First-principles data

film of hexagonal TaB<sub>2</sub>(0001) on hexagonal AlN(0001)A by r2SCAN+rVV10 -> shortest interatomic distance across the interface 2.07 angstrom, interfacial dipole -0.00778 eV
film of hexagonal MoP(10-10) on cubic RuSi(100) by r2SCAN+rVV10 -> shortest interatomic distance across the interface 2.25 angstrom, interfacial dipole 0.78 eV
film of face-centered cubic Al(111) on cubic Ar(111) by r2SCAN+rVV10 -> shortest interatomic distance across the interface 3.95 angstrom, interfacial dipole 0.144 eV
film of cubic Si(111) on trigonal CaI<sub>2</sub>(0001) by r2SCAN+rVV10 -> shortest interatomic distance across the interface 3.75 angstrom
film of orthorhombic HfSi(001) on tetragonal Bi<sub>2</sub>O<sub>2</sub>Te(112) by r2SCAN+rVV10 -> shortest interatomic distance across the interface 2.04 angstrom
film of fcc Cu(111) on cubic SrSe(100) by r2SCAN+rVV10 -> shortest interatomic distance across the interface 2.55 angstrom, interfacial dipole 2.08 eV
R-3c Al2O3(0001) on Pn-3m SiC2N4(111) by r2SCAN+rVV10 -> shortest interatomic distance across the interface 1.63 angstrom
film of monoclinic ZnV<sub>2</sub>O<sub>6</sub>(10-1) on low-pressure Mg<sub>3</sub>BN<sub>3</sub>(10-12) by r2SCAN+rVV10 -> shortest interatomic distance across the interface 2.01 angstrom
film of C49 ZrSi<sub>2</sub>(010) on trigonal InSiTe<sub>3</sub>(0001) by r2SCAN+rVV10 -> shortest interatomic distance across the interface 2.74 angstrom, interfacial dipole -0.102 eV
film of cubic Cu<sub>3</sub>NbSe<sub>4</sub>(100) on orthorhombic Nd<sub>2</sub>S<sub>3</sub>(100) by r2SCAN+rVV10 -> shortest interatomic distance across the interface 2.27 angstrom
Pnma NiGe(001) on R-3 CaPdF6(01-12) by r2SCAN+rVV10 -> shortest interatomic distance across the interface 1.76 angstrom, interfacial dipole -1.90 eV
film of WC-type ZrTe(10-11) on layered hexagonal MgMoN<sub>2</sub>(0001) by r2SCAN+rVV10 -> shortest interatomic distance across the interface 2.96 angstrom, interfacial dipole -0.30 eV
film of tetragonal Nb<sub>4</sub>N<sub>5</sub>(100) on orthorhombic V<sub>2</sub>MoO<sub>8</sub>(010) by r2SCAN+rVV10 -> shortest interatomic distance across the interface 2.02 angstrom, interfacial dipole -3.50 eV
film of rhombohedral CaMgC<sub>2</sub>O<sub>6</sub>(10-11) on trigonal SiO<sub>2</sub>(10-10) by r2SCAN+rVV10 -> shortest interatomic distance across the interface 1.65 angstrom
P63/mmc Dy(0001) on P42/mnm MgF2(100) by r2SCAN+rVV10 -> shortest interatomic distance across the interface 2.23 angstrom, interfacial dipole -0.531 eV
film of Co2Si-type Ni<sub>2</sub>Ge(001) on rhombohedral GeTe(11-20) by r2SCAN+rVV10 -> shortest interatomic distance across the interface 2.30 angstrom, interfacial dipole 0.02 eV